Calculated properties

PBEsol, with HSE06's band energies gives Zn4GeO6 in P3 (carriers: electrons) an acoustic phonons' share of the electrons' resistance, to the nearest 5% of 5 % and an electrons' density-of-states mass on HSE06's bands of 0.31 mₑ.
PBEsol, with HSE06's band energies predicts that ordered In0.5Al0.5N in Pmc2_1, No. 26 has an acoustic phonons' share of the electrons' resistance, to the nearest 5% of 25 %, a momentum relaxation time of electrons of 100 fs, an electron mobility from full matrix elements, along the best axis of 880 cm²/(V s), a size of the Seebeck coefficient with 10¹⁸ electrons per cm³, by that model of 260 μV/K, an electrons' density-of-states mass on HSE06's bands of 0.22 mₑ and a weighted electron mobility, the mobility times the density-of-states mass to the power 3/2 of 83 cm²/(V s).
PBEsol, with HSE06's band energies gives HI2Tb in R3m, No. 160 an acoustic phonons' share of the electrons' resistance, to the nearest 5% of 20 %, a momentum relaxation time of electrons of 7 fs, an electron mobility from full matrix elements, along the best axis of 26 cm²/(V s), a size of the Seebeck coefficient with 10¹⁸ electrons per cm³, by that model of 610 μV/K, an electrons' density-of-states mass on HSE06's bands of 4.14 mₑ and an electron mobility in the basal plane, where the crystal is tetragonal, trigonal or hexagonal of 11 cm²/(V s).